Formula & Space group & Functional & Remark & Result \\
\hline
TiV$_4$MoO$_9$ & P-1 & HSE06 & - & volume of the conventional unit cell (Z = 2) 309.6 Å³ \\
TaNiPtZn & F222 & PBEsol & - & volume of the conventional unit cell 225.0 Å³; number of formula units Z 4 \\
Ti2Ni-type Hf$_2$Rh & - & r²SCAN & - & volume of the conventional unit cell 1862 Å³; number of formula units Z 32 \\
TlSbSe$_2$ & R3m & r²SCAN & - & volume of the conventional unit cell (hexagonal axes, Z = 3) 350.3 Å³; volume per atom 29.19 Å³ \\
Li$_5$MoNAs$_2$ & P4/mmm & LDA & - & volume of the conventional unit cell 115.6 Å³; number of formula units Z 1 \\
bcc SF$_6$ & - & LDA & doubtful: the pseudopotential, basis or grid may have caused an error & volume of the conventional unit cell (14 atoms) 173.2 Å³; volume per atom 12.37 Å³ \\
Rb$_6$V$_{11}$O$_{28}$ & P1 & r²SCAN & - & volume of the conventional unit cell 697.5 Å³; number of atoms in the cell 45; volume per atom 15.50 Å³ \\
CuP$_{15}$ & P2$_1$/c & r²SCAN & - & volume of the conventional unit cell (64 atoms) 1401 Å³ \\
In2Ga4PSb5 & Cm & r²SCAN & - & volume of the conventional unit cell (Z = 2) 703.7 Å³ \\
WMoN$_2$ & Pmm2 & r²SCAN & - & volume of the conventional unit cell 40.79 Å³; number of formula units Z 1 \\
ordered Sc$_{0.5}$Al$_{0.5}$N & Pmmn & LDA & - & volume of the conventional unit cell 76.80 Å³; number of atoms in the cell 8 \\
Fe$_5$B$_2$Si & I4/mcm & PET-OMat-S (machine-learned potential) & - & volume of the conventional unit cell 310.1 Å³; number of formula units Z 4 \\
Ba2InO4 & I4/mmm & r²SCAN & - & volume of the conventional unit cell (14 atoms) 237.3 Å³ \\
AuGaNCl & R3m & PBEsol & - & volume of the conventional unit cell (hexagonal axes, 12 atoms) 179.3 Å³; volume per atom 14.94 Å³ \\
Zr$_2$InC MAX phase & P6$_3$/mmc & SG4 & - & volume of the conventional unit cell 143.4 Å³; number of atoms in the cell 8 \\
AgCu$_2$Au & P3m1 & revPBE & - & volume of the conventional unit cell (Z = 1) 62.52 Å³ \\
SiC & Cc & GFN1-xTB (tight binding) & - & volume of the conventional unit cell (Z = 12) 276.9 Å³ \\
Al3InN4 & Cmmm & SevenNet-l3i5 (machine-learned potential) & - & volume of the conventional unit cell (16 atoms) 154.9 Å³ \\
HgIn$_2$PbCl$_4$ & C2/m & PET-OMat-S+D3(BJ) (machine-learned potential) & - & volume of the conventional unit cell 471.4 Å³; number of formula units Z 2; volume per atom 29.46 Å³ \\
MgBiSbF$_8$ & Cm & r2SCAN+D4+SOC & - & volume of the conventional unit cell (Z = 2) 310.5 Å³ \\
NaH & Fm-3m & PBEsol & - & volume of the conventional unit cell (8 atoms) 110.0 Å³ \\
In$_2$SiO$_5$ & Pnnm & r2SCAN+rVV10 & - & volume of the conventional unit cell (Z = 4) 453.1 Å³ \\
Y$_3$Ga$_5$O$_{12}$ garnet & - & r2SCANh & - & volume of the conventional unit cell 1839 Å³; number of atoms in the cell 160; volume per atom 11.49 Å³ \\
B1 HfN & - & PBE & - & volume of the conventional unit cell (8 atoms) 93.25 Å³ \\